{"compound": "NdRh2P2", "space_group": "P4/nmm", "method": "DFT (r2SCAN)", "permittivity at 633 nm (ε1)": 2.0, "permittivity at 633 nm (ε2)": 18}
{"compound": "tetragonal In3Pd12Ti", "space_group": "P4/mmm, #123", "method": "DFT (r2SCAN)", "interband ε2 (3 eV)": 15, "interband ε2 (5 eV)": 5.3}
{"compound": "hexagonal AuC2GeMo4", "space_group": "P-6m2, #187", "system": "-1.6% uniaxial strain along [11-20]", "method": "r²SCAN+SOC", "density of states within about 0.2 eV of the Fermi level [states/eV per atom]": 0.545}
{"compound": "monoclinic BaBr2P2Sr3", "space_group": "Cm, #8", "method": "r²SCAN+rVV10 shifted to the HSE06 gap", "refractive index at long wavelengths": 2.27, "electronic permittivity": 5.16, "refractive index at 589 nm": 2.58, "birefringence at long wavelengths": 0.020, "birefringence at 589 nm": 0.124, "onset of direct absorption at 1 per μm [eV]": 2.22}
{"compound": "Ge2SiO6", "space_group": "C2/c", "system": "neutral O vacancy, site 8f at 0.25 0.05 0.71, O-rich", "method": "DFT (r2SCAN)", "unrelaxed formation energy [eV]": 4.37, "change of net moment [μB]": 0.0}
{"compound": "tetragonal As3La2Ni4Pd", "space_group": "P-4m2, #115", "method": "DFT (r2SCAN)", "electrons per atom (filled shells, Pd 4d)": 9.3, "band centre from the Fermi level (filled shells, Pd 4d) [eV]": -3.07, "electrons per atom (filled shells, As 4s)": 1.5, "band centre from the Fermi level (filled shells, As 4s) [eV]": -11.68, "electrons per atom (filled shells, As 4p)": 3.8, "band centre from the Fermi level (filled shells, As 4p) [eV]": -4.03}
{"compound": "CrB2", "space_group": "P63/mmc", "method": "DFT (r2SCAN)", "unscreened plasma energy of free electrons [eV]": 3.84, "sunlight absorbed by an opaque piece [%]": 48, "daylight through a 10 nm film [%]": 27, "mean interband ε2 from 800 to 2500 nm": 34}
{"compound": "cubic Fe2InNb", "space_group": "Fm-3m, #225", "method": "r²SCAN+rVV10", "net magnetic moment [μB per atom]": 0.00}